DFT results

| formula | space group | theory | hull distance [meV per atom] | cohesive energy of the solid [eV/atom] | electronic DOS g(E_F) [per eV per atom] | γ_bare [mJ/(mol K²)] | ρ_calc [g cm⁻³] | DFT+SOC formation energy [eV/atom] |
|---|---|---|---|---|---|---|---|---|
| La5Rh2Sb | I4/mcm | DFT-r2SCAN | 34 | 4.96 | 0.72 | 13.60 | 7.32 | -0.825 |